Computed values

## LiSmS2 (lithium samarium sulfide) (No. 166)
PBEsol results
E_g (PBEsol, f bands excluded, Hubbard-I valence): 1.5 eV

## YbGa4 intermetallic (No. 12)
PBEsol results
E_g (PBEsol, f bands excluded, Hubbard-I valence): 0.0 eV